Computed values

At the DFT-r2SCAN level, AsGeLaNi2 (P4/nmm, #129) shows a real part of the dielectric constant at a wavelength of 633 nm of 3.0 and an absorptive part ε_2 of the complex permittivity for 633 nm light of 13.
According to DFT-r2SCAN, Nb2Ta4W5 (P-1, #2) has a real part of the dielectric constant at a wavelength of 633 nm of -2.8 and an absorptive part ε_2 of the complex permittivity for 633 nm light of 22.
At the DFT-r2SCAN level, AlCu2SrZn (Imm2, #44) shows a real part of the dielectric constant at a wavelength of 633 nm of -17 and an absorptive part ε_2 of the complex permittivity for 633 nm light of 14.
At the DFT-r2SCAN level, Ti2Cu2GeSiAs2 (P-4m2) shows a real part of the dielectric constant at a wavelength of 633 nm of 6.4 and an absorptive part ε_2 of the complex permittivity for 633 nm light of 19.
According to DFT-r2SCAN, B4RhY (I4/mmm, #139) has a real part of the dielectric constant at a wavelength of 633 nm of 6.2 and an absorptive part ε_2 of the complex permittivity for 633 nm light of 20.
According to DFT-r2SCAN, Au6Ti2Zn (C2/m, #12) has a real part of the dielectric constant at a wavelength of 633 nm of 3.5 and an absorptive part ε_2 of the complex permittivity for 633 nm light of 22.
According to DFT-r2SCAN, Y2TaC2 (C2/c) has a real part of the dielectric constant at a wavelength of 633 nm of 2.8 and an absorptive part ε_2 of the complex permittivity for 633 nm light of 8.9.
At the DFT-r2SCAN level, Ga3Ta5 (I4/mcm, #140) shows a real part of the dielectric constant at a wavelength of 633 nm of 4.4 and an absorptive part ε_2 of the complex permittivity for 633 nm light of 18.
According to DFT-r2SCAN, Ga3IrSc (Pm-3m, #221) has a real part of the dielectric constant at a wavelength of 633 nm of 5.9 and an absorptive part ε_2 of the complex permittivity for 633 nm light of 18.
At the DFT-r2SCAN level, Ag5Mg4 (Immm, #71) shows a real part of the dielectric constant at a wavelength of 633 nm of -13 and an absorptive part ε_2 of the complex permittivity for 633 nm light of 9.9.
At the DFT-r2SCAN level, Gd2SnH2 (I4/mmm) shows a real part of the dielectric constant at a wavelength of 633 nm of 7.7 and an absorptive part ε_2 of the complex permittivity for 633 nm light of 16.
According to DFT-r2SCAN, YMg6Al (Amm2) has a real part of the dielectric constant at a wavelength of 633 nm of -19 and an absorptive part ε_2 of the complex permittivity for 633 nm light of 18.
According to DFT-r2SCAN, Pd2SeTe2 (P2_1/m, #11) has a real part of the dielectric constant at a wavelength of 633 nm of -10 and an absorptive part ε_2 of the complex permittivity for 633 nm light of 19.
According to DFT-r2SCAN, Au4Ga3Sr2Y (P-4m2, #115) has a real part of the dielectric constant at a wavelength of 633 nm of -10 and an absorptive part ε_2 of the complex permittivity for 633 nm light of 17.
According to DFT-r2SCAN, Pd5P (C2/m) has a real part of the dielectric constant at a wavelength of 633 nm of -7.0 and an absorptive part ε_2 of the complex permittivity for 633 nm light of 17.
At the DFT-r2SCAN level, Au2BaGa5 (Immm, #71) shows a real part of the dielectric constant at a wavelength of 633 nm of -7.5 and an absorptive part ε_2 of the complex permittivity for 633 nm light of 27.
According to DFT-r2SCAN, CsCl-type AgLi (Pm-3m, #221) has a real part of the dielectric constant at a wavelength of 633 nm of -21 and an absorptive part ε_2 of the complex permittivity for 633 nm light of 5.1.
According to DFT-r2SCAN, IrRuTi2 (P4/mmm, #123) has a real part of the dielectric constant at a wavelength of 633 nm of 18 and an absorptive part ε_2 of the complex permittivity for 633 nm light of 24.
According to DFT-r2SCAN, Ba2InRh4Sn (P-3m1, #164) has a real part of the dielectric constant at a wavelength of 633 nm of 0.89 and an absorptive part ε_2 of the complex permittivity for 633 nm light of 11.
According to DFT-r2SCAN, AgScY (I4mm, #107) has a real part of the dielectric constant at a wavelength of 633 nm of 1.5 and an absorptive part ε_2 of the complex permittivity for 633 nm light of 18.
At the DFT-r2SCAN level, Zr2AlSi3 (Amm2) shows a real part of the dielectric constant at a wavelength of 633 nm of 9.6 and an absorptive part ε_2 of the complex permittivity for 633 nm light of 20.
According to DFT-r2SCAN, TiAgAl (Imma) has a real part of the dielectric constant at a wavelength of 633 nm of -4.1 and an absorptive part ε_2 of the complex permittivity for 633 nm light of 17.
According to DFT-r2SCAN, CoHfRhSc (F-43m, #216) has a real part of the dielectric constant at a wavelength of 633 nm of 4.8 and an absorptive part ε_2 of the complex permittivity for 633 nm light of 20.
According to DFT-r2SCAN, C14 HoOs2 has a real part of the dielectric constant at a wavelength of 633 nm of -1.8 and an absorptive part ε_2 of the complex permittivity for 633 nm light of 36.